- ReTeSeCl4 (I-4): r2SCAN+rVV10 average Bader volume per Re atom 14.0 Å^3, average Bader volume per Te atom 24.7 Å^3, average Bader volume per Se atom 24.4 Å^3, average Bader volume per Cl atom 31.1 Å^3
- NpY3Li3Te8 (R-3m): r2SCAN+rVV10 shifted to the HSE06 gap calculated optical absorption onset relative to Eg 0.29 eV, direct absorption edge (α = 10 μm⁻¹) 2.09 eV, α at 589 nm (direct transitions only) 11 per μm, ideal solar cell efficiency η (thickness L = 0.5 μm, direct absorption) 23.8 %
- Mn4CrNb5 (P4/mmm): r²SCAN Cr local moment 1.00 Bohr magnetons
- bismuth tetroxide (BiO2) (C2/c): r²SCAN bismuth phonon band centre 128 cm⁻¹, oxygen phonon band centre 386 cm⁻¹
- Ga4PdRh2Sr (R-3m): r²SCAN unscreened plasma frequency 4.42 eV, rms electron group velocity at EF 5.75 ×10⁵ m/s, figure of merit ρ0λ 17.3 ×10⁻¹⁶ Ω m², lowest plasma frequency ωp 1.83 eV, largest principal plasma frequency 5.26 eV, resistivity–mean free path product along the best axis 12.8 ×10⁻¹⁶ Ω m²
- CuBa2Li (P6_3/mmc): phonons alone in PBEsol, at 300 K electron λ_mfp(300 K) 8.1 nm
- BaSrSn (Pnma): HSE06 + SOC ratio of electrical conductivity to relaxation time at room temperature without doping 0.0030 ×10¹⁸ per Ω m s, ratio of electrical conductivity to relaxation time at 600 K without doping 0.21 ×10¹⁸ per Ω m s, ratio of electrical conductivity to relaxation time at 900 K without doping 1.1 ×10¹⁸ per Ω m s
- MnTa7Nb8S8 (P4mm), double counting: fixed, bands: pbesol, kelvin: 600: PBEsol+DMFT at 600 K with a fixed double counting, paramagnetic calculated paramagnetic-phase band gap from dynamical mean-field theory 0.0 eV, local magnetic moment at long times in dynamical mean-field theory 2.49 Bohr magnetons, equal-time local moment from DMFT 3 Bohr magnetons
- CrSnP2O8 (P2_1/m), for T = 300 K: r2SCAN+U percentage ratio of third-order to harmonic forces under classical thermal sampling 13, percent of heat-carrying phonon scattering due to four-phonon processes 10, tunnelling contribution as a percentage of thermal conductivity 6
- PbSr2F6 (Immm): r²SCAN root mean square displacement (RMSD) of F along the crystallographic a axis at 298 K 0.109 Å, square root of the b-axis mean-square displacement of F at 298 K 0.108 Å, rms displacement of F along c at 298 K 0.108 Å
- Sc2InGa (Pmma): r²SCAN Sc 3d orbital occupancy per atom 1.9, occupied Sc 3d band center relative to the Fermi level -1.83 eV, In 5s orbital occupancy per atom 1.2, occupied In 5s band center relative to the Fermi level -6.26 eV, In 5p orbital occupancy per atom 2.4, occupied In 5p band center relative to the Fermi level -2.91 eV
- P-3m1 Sb2Te(0001) covered by Pnma Ru2Si(010): r2SCAN+rVV10 work of separation 1.74 J m⁻², shortest interfacial contact distance 2.55 Å, contact potential across the interface 0.531 eV
- SnMn2MgO6 (R3): r2SCAN+U effective mass of electrons 1.50 m_e
- Al6AuSr (P4/mmm): r²SCAN resistivity temperature coefficient α at room temperature 0.39 % per K, resistivity ρ at T = 77 K 1.9 uOhm cm, 8 nm wire resistivity at room temperature along the best of three axes 43 uOhm cm, current-weighted electron mean free path at room temperature 16 nm, transport relaxation time τtr (Drude model, 300 K) 17 fs, electronic heat conductivity λe at room temperature by the Wiedemann–Franz–Lorenz law 49 W/m·K
- Sn4CuAuCo2 (P-3m1): PET-OMat-S (machine-learned potential) lowest zone-center optical phonon frequency (negative if imaginary) 62.15 cm⁻¹
- Hf12In3Al (P4/mmm): r²SCAN average Bader volume per Hf atom 19.9 Å^3, average Bader volume per In atom 26.1 Å^3, average Bader volume per Al atom 21.6 Å^3